First-principles data

- K₂Ba₂O₃ (R3̄m, rhombohedral): DD-r2SCANH with spin-orbit coupling difference between the lowest direct and fundamental band gaps (E_dir − E_g) in DD-r2SCANH 0.39 eV
- CuRh(SO4)2 (C2/m): DFT-r2SCAN Drude plasma frequency 0.60 eV, root-mean-square Fermi velocity 1.62 ×10⁵ m/s, electrical resistivity times electron MFP 252 ×10⁻¹⁶ Ω m², minimum plasma frequency 0.22 eV, maximum plasma frequency 0.82 eV, ρ_0λ along the best axis 135 ×10⁻¹⁶ Ω m²
- Ti₁₅NbO₃₂ (P4̄m2, tetragonal): r2SCAN+U shear modulus 61.9 GPa, Young's modulus E 168 GPa, Poisson's ratio 0.36, theoretical density 3.96 g/cm3, bulk modulus 188 GPa, universal anisotropy index A^U 0.60
- glassy Cu-Y-Ti (23 at.% Y and 13 at.% Ti, balance Cu): DFT-r2SCAN (remark: a learned potential made the glass) density (d) 6.688 g/cm3, bond length averaged over all bonds 2.828 Å, ΔE_form -0.0965 eV/atom